DFT results

We ran r2SCAN meta-GGA on CuPbY (space group P6_3mc) and found that its formation energy from the elements is -0.51 eV atom⁻¹.

When AgZn3 (space group Cmcm) is calculated with r2SCAN meta-GGA, the per-atom electron population of the occupied Ag(4d) states is 9.9, the band center ε_4d − EF of occupied Ag states is -5.53 eV, the per-atom electron population of the occupied Zn(3d) states is 10 and the band center ε_3d − EF of occupied Zn states is -7.88 eV.

When F6MnZn (space group R-3) is calculated with r2SCAN+U, the shortest Mn–F distance is 1.81 Å and the shortest Zn–F distance is 2.01 Å.

When a substitutionally disordered alloy of Sn0.875Mn0.125S (space group Pnma) is calculated with HSE06 hybrid DFT (remark: The cell didn't keep the structure that is given, since its atoms moved up to 1.0 Å from their sites and its layers have bonded to each other (one Mn-S contact between them has closed from 3.42 to 2.52 Å), so its values are those of a distorted form), the calculated bandgap energy is 1.31 eV.

We ran r2SCAN+rVV10 on CaMnO3(010) [Pnma] deposited on Sr3BiN(100) [Pm-3m], coincidence cell 3 and found that its work of separation (WoS) is 2.24 J m-2 and its minimum interfacial distance is 1.68 Å.

We ran r2SCAN+rVV10 on Br6HfPu (space group C2/m) and found that its shortest Hf–Br distance is 2.61 Å and its shortest Pu–Br distance is 2.91 Å.

When Y2Pt3Si (space group R-3m) is calculated with OFR2, the density of electronic states g(E) within roughly 0.2 eV on either side of the Fermi level is 0.388 states/eV per atom.

When GeO4Ti (space group Cmmm) is calculated with r2SCAN meta-GGA, the Ge quadrupolar coupling constant CQ (absolute value) is 18.2 MHz and the highest nuclear quadrupole resonance frequency of germanium is 2.94 MHz.

We ran r2SCAN+SOC on free carriers (electrons) in HK2S4SbZn (space group P-1) and found that its peak τ-scaled power factor σS²/τ at room temperature is 9.4 ×10¹⁰ W/(m K² s), its peak τ-scaled power factor σS²/τ at 600 K is 14 ×10¹⁰ W/(m K² s) and its peak τ-scaled power factor σS²/τ at 900 K is 16 ×10¹⁰ W/(m K² s).

We ran HSEsol on a Bi substitutional on Ti in GeNTi2 (space group P6_3/mmc) (6.25% Bi doping) and found that its density of electronic states g(E) within roughly 0.4 eV on either side of the Fermi level is 0.431 states/eV per atom.

When Cu7P (space group Fm-3m) is calculated with PET-MAD-S 1.6 (machine-learned potential), the volume per atom is 11.6 Å³/atom.

We ran r2SCAN+rVV10 with HSE06 band edges on H in an interstitial position in As4GeHg2Si (space group I-4) and found that its (+/0) donor level above the valence band is 0.09 eV and its (+/0) donor level below the conduction band is 0.00 eV.